Computed values

DFT-r2SCAN predicts that CsScO2 (R-3m) has a conventional cell volume (hexagonal axes, 12 atoms) of 193.8 Å³.
DFT-HSE06 predicts that potassium cadmium indium selenide (KCd2InSe4) (I-42m, no. 121) (remark: doubtful: it relaxed to a cell whose proportions differ from the given one's by over 8%) has a conventional cell volume (Z = 2) of 507.5 Å³ and a volume per atom of 31.72 Å³.
DFT-r2SCAN predicts that Si4GeSn3 (Cmm2) has a unit cell volume (16 atoms) of 408.4 Å³.
EAM (force field) predicts that h-TiAl2 has a unit cell volume of 199.3 Å³, a number of formula units Z of 4 and a volume per atom of 16.61 Å³.
PBE+D3(BJ) gives B5 N8 Sb3 (P3m1, no. 156) a cell volume V of 188.4 Å³ and a number of atoms in the cell of 16.
DFT-PBEsol predicts that B1 Ga4 N4 Sb1 (R3m, no. 160) has a unit cell volume (hexagonal axes, 30 atoms) of 390.7 Å³.
DFT-PBE predicts that cubic BaTiO3 (Pm-3m) has a unit cell volume (5 atoms) of 65.61 Å³.
DFT-r2SCAN predicts that scandium chromium molybdenum nitride (Sc2CrMoN5) (P-1, no. 2) has a volume of the conventional unit cell of 815.8 Å³, a number of formula units Z of 8 and a volume per atom of 11.33 Å³.
PBE+D3(BJ) gives Hg1 Pb2 S2 Te1 (P3m1, no. 156) a unit-cell volume of 181.0 Å³ and a number of atoms in the cell of 6.
DFT-HSE06 predicts that LaAlGe (lanthanum aluminum germanide) (P-6m2, no. 187) has a volume of the conventional unit cell of 70.27 Å³ and a number of formula units Z of 1.
PET-OMAD-S (machine-learned potential) gives SrCu2Al3 (P6/mmm) a cell volume of 105.8 Å³ and a number of atoms in the cell of 6.
BLYP gives As1 Rb3 S11 Ta2 (Cc, no. 9) (remark: it relaxed far from the starting structure) a cell volume V (Z = 4) of 2150 Å³.
DFT-r2SCAN predicts that iron chromium nitride (FeCr3N8) (P-6m2, no. 187) has a cell volume V (Z = 1) of 95.40 Å³ and a volume per atom of 7.950 Å³.
r2SCAN+U gives strontium copper technetium oxide (Sr3Cu2Tc3O10) (P1, no. 1) a cell volume V (Z = 2) of 441.7 Å³.
r2SCAN+rVV10 gives thallium arsenide (TlAs) (F-43m, no. 216) a cell volume V (Z = 4) of 241.8 Å³.
DFT-PBEsol gives the Ni-Ga-Sn compound NiGaSn (F-43m, no. 216) a volume of the unit cell of 204.8 Å³ and a number of atoms in the cell of 12.
MACE-MPA-0 (machine-learned potential) gives α-quartz silica a unit-cell volume of 120.3 Å³ and a number of atoms in the cell of 9.
DFT-r2SCAN gives K2S2O7 (Imm2) a unit-cell volume of 358.6 Å³ and a number of atoms in the cell of 22.
DFT-HSE06 predicts that MoWFe6Si4 (I4/mmm) has a unit-cell volume (24 atoms) of 260.0 Å³ and a volume per atom of 10.83 Å³.
PET-OMat-S (machine-learned potential) predicts that CsRb3AuBr3 (Amm2) has a cell volume of 728.2 Å³, a number of atoms in the cell of 16 and a volume per atom of 45.52 Å³.
MACE-MPA-0 (machine-learned potential) gives CoAl (cobalt aluminide) (P213, no. 198) a unit cell volume of 96.64 Å³ and a number of atoms in the cell of 8.
DFT-r2SCAN gives potassium tin bromide (K2SnBr4) (C2/m, no. 12) a unit cell volume (Z = 2) of 494.1 Å³.
DFT-PBEsol predicts that scandium bismuth oxide (ScBiO4) (P2/c, no. 13) has a unit-cell volume of 150.9 Å³ and a number of atoms in the cell of 12.
PET-OMat-S (machine-learned potential) predicts that As1 Ga3 P2 (Imm2, no. 44) has a unit-cell volume of 261.4 Å³ and a number of atoms in the cell of 12.
AM05 predicts that the Cu-Co-Pt-Ni compound Cu3CoPtNi (P4mm, no. 99) has a unit cell volume of 70.35 Å³ and a number of formula units Z of 1.
DFT-PBEsol predicts that the Co-Ni compound Co3Ni4 (I4/mmm, no. 139) has a unit cell volume (Z = 2) of 144.9 Å³.
DFT-r2SCAN predicts that C1 Hf2 Si1 (P63/mmc, no. 194) has a unit-cell volume (Z = 2) of 123.6 Å³ and a volume per atom of 15.45 Å³.
DFT-PBEsol gives Nb (niobium) (Im-3m, no. 229) a unit cell volume of 35.42 Å³, a number of atoms in the cell of 2 and a volume per atom of 17.71 Å³.
DFT-r2SCAN gives the Li-La-Al-Sn compound Li3La2AlSn4 (P-4m2, no. 115) a volume of the conventional unit cell of 233.6 Å³ and a number of atoms in the cell of 10.
DFT-r2SCAN predicts that Nd2Zn6Ge3 (P-62m) has a volume of the conventional unit cell (11 atoms) of 203.9 Å³.
DFT-r2SCAN predicts that yttrium cobalt silicide (Y2Co3Si5) (C2/c, no. 15) has a unit-cell volume (40 atoms) of 585.2 Å³ and a volume per atom of 14.63 Å³.
PET-OMAD-S (machine-learned potential) gives the V-Ag compound V3Ag (Cmmm, no. 65) a cell volume V of 111.2 Å³ and a number of atoms in the cell of 8.